{"formula": "Bi2K2Rb2Zn", "sg": "No. 166", "xc": "PET-OMat-S (machine-learned potential)", "arithmetic mean of the Voigt and Reuss shear moduli [GPa]": 5.00, "E_Hill [GPa]": 12.82, "stiffness matrix element C11 [GPa]": 18.16, "stiffness matrix element C12 [GPa]": 5.83, "stiffness matrix element C13 [GPa]": 4.11, "stiffness matrix element C33 [GPa]": 23.96}
{"formula": "CdHgTe5Zn3", "sg": "No. 160", "xc": "Stillinger-Weber (force field)", "arithmetic mean of the Voigt and Reuss shear moduli [GPa]": 19.35, "E_Hill [GPa]": 51.31, "stiffness matrix element C11 [GPa]": 82.16, "stiffness matrix element C12 [GPa]": 37.93, "stiffness matrix element C13 [GPa]": 32.55, "stiffness matrix element C33 [GPa]": 73.68}
{"formula": "AsLaOTa", "sg": "No. 129", "xc": "MACE-MPA-0 (machine-learned potential)", "arithmetic mean of the Voigt and Reuss shear moduli [GPa]": 42.34, "E_Hill [GPa]": 114.2, "stiffness matrix element C11 [GPa]": 193.7, "stiffness matrix element C12 [GPa]": 148.2, "stiffness matrix element C13 [GPa]": 88.74, "stiffness matrix element C33 [GPa]": 139.0}
{"formula": "Y3Au2Ag3", "sg": "P-62m", "xc": "SevenNet-l3i5 (machine-learned potential)", "arithmetic mean of the Voigt and Reuss shear moduli [GPa]": 25.41, "E_Hill [GPa]": 68.43, "stiffness matrix element C11 [GPa]": 107.2, "stiffness matrix element C12 [GPa]": 62.82, "stiffness matrix element C13 [GPa]": 58.63, "stiffness matrix element C33 [GPa]": 96.15}
{"formula": "MgRh3B", "sg": "Amm2", "xc": "MACE-MPA-0 (machine-learned potential)", "arithmetic mean of the Voigt and Reuss shear moduli [GPa]": 50.64, "E_Hill [GPa]": 138.3, "ν (Hill average)": 0.366, "isotropic aggregate V_P [km s⁻¹]": 5.334, "shear sound speed (polycrystalline) [km s⁻¹]": 2.453, "Debye temperature from elastic constants [K]": 345.0}
{"formula": "Ge2LuPd5", "sg": "No. 71", "xc": "PET-OMat-S (machine-learned potential)", "arithmetic mean of the Voigt and Reuss shear moduli [GPa]": 37.06, "E_Hill [GPa]": 101.7, "ν (Hill average)": 0.372, "isotropic aggregate V_P [km s⁻¹]": 4.210, "shear sound speed (polycrystalline) [km s⁻¹]": 1.898, "Debye temperature from elastic constants [K]": 246.9}
{"formula": "As3Cd2CsMg2", "sg": "No. 99", "xc": "PET-MAD-S 1.6+D3(BJ) (machine-learned potential)", "arithmetic mean of the Voigt and Reuss shear moduli [GPa]": 20.88, "E_Hill [GPa]": 51.29, "ΔE relative to P-4m2 [meV per atom]": 13.22, "ν (Hill average)": 0.228, "isotropic aggregate V_P [km s⁻¹]": 3.477, "shear sound speed (polycrystalline) [km s⁻¹]": 2.063}
{"formula": "Ba2OP2Pb2", "sg": "No. 139", "xc": "GAM", "arithmetic mean of the Voigt and Reuss shear moduli [GPa]": 23.29, "E_Hill [GPa]": 58.77, "stiffness matrix element C11 [GPa]": 84.70, "stiffness matrix element C12 [GPa]": 21.39, "stiffness matrix element C13 [GPa]": 21.42, "stiffness matrix element C33 [GPa]": 73.31}
{"formula": "Cl6FeIn2Pb", "sg": "No. 148", "xc": "MACE-MPA-0 (machine-learned potential)", "arithmetic mean of the Voigt and Reuss shear moduli [GPa]": 7.58, "E_Hill [GPa]": 20.70, "stiffness matrix element C11 [GPa]": 36.10, "stiffness matrix element C12 [GPa]": 24.80, "stiffness matrix element C13 [GPa]": 19.40, "stiffness matrix element C33 [GPa]": 33.25}
{"formula": "Ca3PClBr2", "sg": "P4/mmm", "xc": "hybrid DFT (HSE06)", "arithmetic mean of the Voigt and Reuss shear moduli [GPa]": 26.48, "E_Hill [GPa]": 65.01, "stiffness matrix element C11 [GPa]": 93.11, "stiffness matrix element C12 [GPa]": 15.19, "stiffness matrix element C13 [GPa]": 13.36, "stiffness matrix element C33 [GPa]": 87.81}
{"formula": "Cd4Hg3Se4Te4Zn", "sg": "No. 8", "xc": "MACE-MPA-0+D3(BJ) (machine-learned potential)", "arithmetic mean of the Voigt and Reuss shear moduli [GPa]": 11.47, "E_Hill [GPa]": 31.44, "highest Γ-point phonon frequency of the simulation cell [1/cm]": 195.5, "ΔE_mix vs. R3m CdZnSeTe and R3m CdHgSeTe [meV per atom]": -1.693, "ν (Hill average)": 0.371, "isotropic aggregate V_P [km s⁻¹]": 2.952}
{"formula": "Fe2Pt7", "sg": "No. 189", "xc": "EAM (force field)", "arithmetic mean of the Voigt and Reuss shear moduli [GPa]": 38.21, "E_Hill [GPa]": 108.4, "stiffness matrix element C11 [GPa]": 276.0, "stiffness matrix element C12 [GPa]": 188.0, "stiffness matrix element C13 [GPa]": 177.4, "stiffness matrix element C33 [GPa]": 369.2}
{"formula": "Ag3BrI2", "sg": "No. 44", "xc": "PET-OMat-S (machine-learned potential)", "arithmetic mean of the Voigt and Reuss shear moduli [GPa]": 5.34, "E_Hill [GPa]": 15.02, "ν (Hill average)": 0.405, "isotropic aggregate V_P [km s⁻¹]": 2.531, "shear sound speed (polycrystalline) [km s⁻¹]": 1.010, "Debye temperature from elastic constants [K]": 104.4}
{"formula": "half-Heusler GeInLi", "sg": "No. 216", "xc": "MACE-MPA-0 (machine-learned potential)", "arithmetic mean of the Voigt and Reuss shear moduli [GPa]": 21.71, "E_Hill [GPa]": 55.79, "stiffness matrix element C11 [GPa]": 67.58, "stiffness matrix element C12 [GPa]": 30.97, "stiffness matrix element C44 [GPa]": 24.33, "ν (Hill average)": 0.285}
{"formula": "Ag2MgTe2", "sg": "No. 164", "xc": "vdW-DF3-opt2", "arithmetic mean of the Voigt and Reuss shear moduli [GPa]": 20.29, "E_Hill [GPa]": 53.95, "stiffness matrix element C11 [GPa]": 72.82, "stiffness matrix element C12 [GPa]": 45.73, "stiffness matrix element C13 [GPa]": 36.03}
{"formula": "LiZn2GaO4", "sg": "I-42m", "xc": "MACE-MPA-0 (machine-learned potential)", "arithmetic mean of the Voigt and Reuss shear moduli [GPa]": 47.39, "E_Hill [GPa]": 124.3, "stiffness matrix element C11 [GPa]": 140.7, "stiffness matrix element C12 [GPa]": 89.23, "stiffness matrix element C13 [GPa]": 95.99, "stiffness matrix element C33 [GPa]": 142.7}
{"formula": "As2Na4Sr", "sg": "No. 166", "xc": "MACE-MPA-0 (machine-learned potential)", "arithmetic mean of the Voigt and Reuss shear moduli [GPa]": 17.03, "E_Hill [GPa]": 43.11, "stiffness matrix element C11 [GPa]": 61.59, "stiffness matrix element C12 [GPa]": 25.80, "stiffness matrix element C13 [GPa]": 15.60, "stiffness matrix element C33 [GPa]": 45.01}
{"formula": "AgSSb", "sg": "No. 31", "xc": "PET-OMat-S (machine-learned potential)", "arithmetic mean of the Voigt and Reuss shear moduli [GPa]": 10.73, "E_Hill [GPa]": 30.26, "ν (Hill average)": 0.410, "isotropic aggregate V_P [km s⁻¹]": 3.390, "shear sound speed (polycrystalline) [km s⁻¹]": 1.326, "Debye temperature from elastic constants [K]": 155.8}
{"formula": "Al3CoSi2Y3", "sg": "No. 189", "xc": "SevenNet-0 (machine-learned potential)", "arithmetic mean of the Voigt and Reuss shear moduli [GPa]": 28.00, "E_Hill [GPa]": 75.76, "stiffness matrix element C11 [GPa]": 109.0, "stiffness matrix element C12 [GPa]": 69.44, "stiffness matrix element C13 [GPa]": 68.73, "stiffness matrix element C33 [GPa]": 146.2}
{"formula": "Ca2Cl5Rb", "sg": "No. 71", "xc": "DFT-PBEsol", "arithmetic mean of the Voigt and Reuss shear moduli [GPa]": 13.56, "E_Hill [GPa]": 34.98, "ν (Hill average)": 0.290, "isotropic aggregate V_P [km s⁻¹]": 4.118, "shear sound speed (polycrystalline) [km s⁻¹]": 2.239}
{"formula": "InO2Rb", "sg": "No. 166", "xc": "MACE-MPA-0 (machine-learned potential)", "arithmetic mean of the Voigt and Reuss shear moduli [GPa]": 39.53, "E_Hill [GPa]": 101.0, "stiffness matrix element C11 [GPa]": 151.8, "stiffness matrix element C12 [GPa]": 64.21, "stiffness matrix element C13 [GPa]": 33.08, "stiffness matrix element C33 [GPa]": 125.9}
{"formula": "TiPt4Au4", "sg": "Cm", "xc": "EAM (force field)", "arithmetic mean of the Voigt and Reuss shear moduli [GPa]": 29.77, "E_Hill [GPa]": 84.86, "highest Γ-point phonon frequency of the simulation cell [1/cm]": 218.3, "ΔE_mix vs. I4/mmm TiPt8 and I4/mmm TiAu8 [meV per atom]": 171.0, "ν (Hill average)": 0.425, "isotropic aggregate V_P [km s⁻¹]": 3.522}
{"formula": "CaGa2NiPt", "sg": "No. 119", "xc": "SevenNet-l3i5 (machine-learned potential)", "remark": "doubtful: it relaxed to a cell whose proportions differ from the given one's by over 8%", "arithmetic mean of the Voigt and Reuss shear moduli [GPa]": 15.41, "E_Hill [GPa]": 43.47, "stiffness matrix element C11 [GPa]": 101.2, "stiffness matrix element C12 [GPa]": 56.94, "stiffness matrix element C13 [GPa]": 79.64, "stiffness matrix element C33 [GPa]": 115.6}
{"formula": "PdSeSnTe3", "sg": "No. 156", "xc": "PET-OMAD-S (machine-learned potential)", "arithmetic mean of the Voigt and Reuss shear moduli [GPa]": 16.06, "E_Hill [GPa]": 44.36, "stiffness matrix element C11 [GPa]": 96.69, "stiffness matrix element C12 [GPa]": 48.44, "stiffness matrix element C13 [GPa]": 51.21, "stiffness matrix element C33 [GPa]": 71.34}